r2SCAN+rVV10 gives a-Hf0.56La0.44O1.208N0.381 (remark: a learned potential made the glass) a ⟨Z*⟩ of Hf of 4.62 e, a ⟨Z*⟩ of La of 4.21 e, a ⟨Z*⟩ of N of -3.20 e and a ⟨Z*⟩ of O of -2.66 e.
TASK predicts that SnSi5C6 [P3m1] has an effective mass of electrons of 0.47 m_0.
r2SCAN+rVV10 predicts that tetragonal BPO4 (100) on top of tetragonal Si3Ge (112) [diamond structure (110)] has an ideal work of separation of 0.62 J m-2, a shortest film–substrate distance of 1.74 Å and an interfacial dipole shift of 0.54 eV.
DFT-r2SCAN gives Zn3Al4 [C2/m] an interband ε2 at 3 eV of 7.0 and an interband ε2 at 5 eV of 1.4.
r2SCAN+rVV10 predicts that AlPSe4 [I222] (for T = 600 K) has a 50% quantile of the κL-weighted phonon frequency distribution of 64 1/cm and a 90% quantile of the κL-weighted phonon frequency distribution of 181 1/cm.
HSE06+SOC predicts that conduction-band electrons in Sr2CaBi2 [P-3m1] has a maximum PF/τ at 300 K of 3.7 ×10¹⁰ W/(m K² s), a maximum PF/τ at 600 K of 12 ×10¹⁰ W/(m K² s) and a maximum PF/τ at 900 K of 24 ×10¹⁰ W/(m K² s).
r2SCAN+rVV10 with HSE06 band edges gives tetragonal MoO2 (101) on orthorhombic RuP2 (010) (remark: this method failed a lab check: a barrier's change between two metals on one substrate) a barrier height ΦBn of -0.07 eV and a barrier height ΦBp of 1.12 eV.
DFT-r2SCAN gives R-Nb2O5 [C2/m] (at 600 K) a 50% quantile of the κL-weighted phonon frequency distribution of 93 1/cm and a 90% quantile of the κL-weighted phonon frequency distribution of 458 1/cm.
MGGAC gives CoNi3S4 [P-43m] a net spin moment of 0.16 μB/atom.
DFT-r2SCAN predicts that Cs2EuF5 [C2/m] has a Eu magnetic moment of 5.86 μ_B.
DFT-HSE06 predicts that La2In2O2Se3S [Pmc2_1] (remark: without LO-TO splitting) has a highest phonon wavenumber at q = 0 (without LO–TO splitting) of 564 1/cm.
DFT-r2SCAN predicts that Y5MgZn4 [P4/mmm] has a plasma frequency ωp of 3.09 eV, an rms electron group velocity at EF of 2.93 ×10⁵ m/s, a ρ0λ product of 17.7 ×10⁻¹⁶ Ω m², a lowest Drude plasma frequency of 2.75 eV, an ωp,max of 3.24 eV and a ρ0λ along the best axis of 16.0 ×10⁻¹⁶ Ω m².
PBE0 predicts that Rb2SrCaAsP [Pm] (-1.5% uniaxial deformation along [100]) has a computed E_gap of 2.45 eV.
DFT-r2SCAN predicts that Ca4RuZn [C2/c] has an unscreened Drude plasma frequency ħω_p of 2.63 eV, a minimum unscreened ħω_p over polarizations of 2.41 eV, a lowest plasmon energy of 9.57 eV, a LSPR quality factor −ε′/ε″ (λ = 633 nm) of 0.78, a solar absorptance at zero transmittance of 37 % and a VLT (10 nm film) of 40 %.
r2SCAN+rVV10 shifted to the HSE06 gap gives SrCaSe2 [P6_3/mmc] a photon energy hν at the 1 per micron onset of direct absorption of 3.54 eV, a computed optical absorption onset relative to Eg of 0.76 eV, a photon energy hν at the 10 per micron onset of direct absorption of 3.80 eV, a direct absorption coefficient at 589 nm of 0.00 per μm and an ideal solar conversion efficiency of a 0.5 micron thick PV cell without phonon-assisted absorption of 0.8 %.
PBE0 predicts that AgAlSe2 (silver aluminum selenide) [P3m1] (-0.75% uniaxial deformation along [1-100]) has a softest optical mode frequency at q = 0 (negative if unstable) of 38.00 1/cm.